Computed values

According to DFT (r2SCAN), the magnesium zirconium oxide MgZrO3 (space group R3c) has a Psp of 113 μC cm⁻², a ferroelectric switching barrier (upper bound) of 219 meV/atom, a potential-well depth of the polar phase (upper limit) of 219 meV/atom, an upper limit of the intrinsic coercive field of 43.3 MV/cm and a total-energy difference E(nonpolar reference) − E(polar) of 219 meV/atom.

At the DFT (r2SCAN) level, the calcium bismuth titanium oxide CaBi2TiO6 (space group R3) shows a Psp of 109 μC cm⁻², a ferroelectric switching barrier (upper bound) of 90.8 meV/atom, a potential-well depth of the polar phase (upper limit) of 7.6 meV/atom, an upper limit of the intrinsic coercive field of 38.2 MV/cm and a total-energy difference E(nonpolar reference) − E(polar) of 7.6 meV/atom.

At the DFT (r2SCAN) level, the calcium tantalum oxide Ca2Ta2O7 (space group Cmc21) shows a Psp of 2.1 μC cm⁻², a ferroelectric switching barrier (upper bound) of 16.0 meV/atom, a potential-well depth of the polar phase (upper limit) of 16.0 meV/atom, an upper limit of the intrinsic coercive field of 141 MV/cm and a total-energy difference E(nonpolar reference) − E(polar) of 16.0 meV/atom.

According to DFT (r2SCAN), ZnIn2TiO6 (space group R3) has a Psp of 109 μC cm⁻², a ferroelectric switching barrier (upper bound) of 101 meV/atom, a potential-well depth of the polar phase (upper limit) of 69.7 meV/atom, an upper limit of the intrinsic coercive field of 45.7 MV/cm and a total-energy difference E(nonpolar reference) − E(polar) of 69.7 meV/atom.